| compound | symmetry | functional | result |
|---|---|---|---|
| monoclinic Hf4CN3 | C2/m | DFT (r2SCAN) | volume of the unit cell 187.6 Å³; number of atoms in the cell 16 |
| monoclinic CsAu3Se2 (cesium gold selenide) | C2/m | GAM | conventional cell volume 439.9 Å³; number of formula units Z 2 |
| orthorhombic BaCaMg2Zn2 intermetallic | Amm2 | DFT (PBE) | unit cell volume (24 atoms) 638.6 Å³ |
| tetragonal NaMgSb (sodium magnesium antimonide) | P4/nmm | DFT (r2SCAN) | unit-cell volume (Z = 2) 164.6 Å³ |
| orthorhombic Hg2SeTe | Pmc2_1 | Stillinger-Weber (force field) | volume of the conventional unit cell 246.6 Å³; number of formula units Z 2 |
| rutile IrO2 | - | DFT (PBEsol) | conventional cell volume (Z = 2) 63.65 Å³ |
| HfScW2Mo2 | Imm2 | PET-MAD-S 1.6 (machine-learned potential) | conventional cell volume (12 atoms) 218.4 Å³ |
| ZB GaAs | - | WC | unit cell volume (Z = 4) 185.8 Å³ |
| trigonal MgZnO2 (magnesium zinc oxide) | P3m1 | DFT (LDA) | unit-cell volume 92.11 Å³; number of formula units Z 2 |
| triclinic CaVB2O6 | P-1 | DFT (r2SCAN) | unit cell volume (Z = 1) 102.6 Å³ |
| monoclinic CuGeO3 | P2_1/c | DFT (PBEsol) | volume of the unit cell (20 atoms) 204.6 Å³; volume per atom 10.23 Å³ |
| tetragonal Cd3Mn2Te5 (cadmium manganese telluride) | I-4m2 | r2SCAN+rVV10 | unit-cell volume (20 atoms) 660.8 Å³ |
| tetragonal Ru2GaAl intermetallic | P4/mmm | PET-OMAD-S (machine-learned potential) | unit-cell volume 52.98 Å³; number of formula units Z 1 |
| orthorhombic Gd3AlO6 (gadolinium aluminum oxide) | Cmc2_1 | DFT (r2SCAN) | conventional cell volume 544.8 Å³; number of formula units Z 4 |
| orthorhombic CuBiO2 (copper bismuth oxide) | Pma2 | DFT (PBEsol) | volume of the unit cell (8 atoms) 130.3 Å³ |
| hexagonal ZrBaSe3 | P6_3/mmc | DFT (PBE) | unit cell volume (Z = 2) 289.5 Å³ |
| cubic VPbO3 | - | DFT (r2SCAN) | unit-cell volume 58.15 Å³; number of formula units Z 1 |
| Gd4Te7 | P-4m2 | r2SCAN+rVV10 | unit cell volume (Z = 1) 336.5 Å³ |
| rhombohedral Sc2O3 (scandium oxide) | R-3c | hybrid DFT (HSE06) | unit cell volume (hexagonal axes, Z = 6) 348.9 Å³ |
| zinc-blende SiGe | F-43m | MS2 | cell volume V 171.2 Å³; number of formula units Z 4 |
| tetragonal YCuGa5 intermetallic | P4/mmm | DFT (r2SCAN) | unit cell volume (7 atoms) 125.1 Å³ |
| WMo2 | P-3m1 | BLYP | unit cell volume (Z = 1) 49.49 Å³ |
| tetragonal V5Cu intermetallic | P4/mmm | SevenNet-l3i5 (machine-learned potential) | volume of the conventional unit cell (6 atoms) 79.75 Å³ |
| Ta5P6 | P63/mcm | DFT (PBE) | cell volume V 372.0 Å³; number of formula units Z 2 |
| rhombohedral ZnHg3Te4 (zinc mercury telluride) | R3m | Stillinger-Weber (force field) | unit cell volume (hexagonal axes) 773.4 Å³; number of formula units Z 3 |
| tetragonal FeZn intermetallic | P4/nmm | DFT (r2SCAN) | cell volume 51.24 Å³; number of atoms in the cell 4 |
| orthorhombic GeBi2SeTe3 | Imm2 | DFT (PBE) | volume of the unit cell (Z = 2) 483.9 Å³ |
| Na2PdO3 | C2/m | MACE-MPA-0 (machine-learned potential) | unit cell volume (24 atoms) 279.8 Å³; volume per atom 11.66 Å³ |
| monoclinic CoAuCu4Sn6 intermetallic | C2/m | DFT (r2SCAN) | cell volume 452.8 Å³; number of formula units Z 2; volume per atom 18.87 Å³ |
| orthorhombic BN | Fmm2 | r2SCAN+rVV10 | cell volume (8 atoms) 71.30 Å³ |
| tetragonal HfGeO4 | I4_1/amd | DFT (PBEsol) | unit cell volume (Z = 4) 275.9 Å³ |
| BeZn2S2Se | P3m1 | DFT (r2SCAN) | volume of the unit cell 113.3 Å³; number of formula units Z 1 |